First-principles data

- K2B12F12·2H2O (space group P21/c): DFT (r2SCAN) number of electrons in occupied 3p states per K atom 6.0, barycentre of the filled part of the K 3p band referenced to the valence band edge Ev -11.74 eV, number of electrons in occupied 1s states per H atom 0.3, barycentre of the filled part of the H 1s band referenced to the valence band edge Ev -7.20 eV, number of electrons in occupied 2p states per B atom 1.8, barycentre of the filled part of the B 2p band referenced to the valence band edge Ev -4.76 eV
- BPt2Rh4Sn2 (space group I4/mmm): DFT (r2SCAN) number of electrons in occupied 4d states per Rh atom 8.4, centre of gravity of the occupied Rh 4d states with respect to the Fermi energy -2.65 eV, number of electrons in occupied 5d states per Pt atom 8.9, centre of gravity of the occupied Pt 5d states with respect to the Fermi energy -3.88 eV, number of electrons in occupied 5s states per Sn atom 1.4, centre of gravity of the occupied Sn 5s states with respect to the Fermi energy -8.28 eV
- ReSi3U2 (space group P63/mmc): DFT (r2SCAN) number of electrons in occupied 6d states per U atom 2.9, centre of gravity of the occupied U 6d states with respect to the Fermi energy -3.61 eV, number of electrons in occupied 5f states per U atom 3.1, centre of gravity of the occupied U 5f states with respect to the Fermi energy -0.89 eV, number of electrons in occupied 5d states per Re atom 6.1, centre of gravity of the occupied Re 5d states with respect to the Fermi energy -2.69 eV
- Ca3La2N6Pu (space group C2/m): DFT (r2SCAN) number of electrons in occupied 5d states per La atom 1.5, barycentre of the filled part of the La 5d band referenced to the valence band edge Ev -2.31 eV, number of electrons in occupied 4f states per La atom 0.2, barycentre of the filled part of the La 4f band referenced to the valence band edge Ev -1.69 eV, number of electrons in occupied 6d states per Pu atom 1.9, barycentre of the filled part of the Pu 6d band referenced to the valence band edge Ev -2.82 eV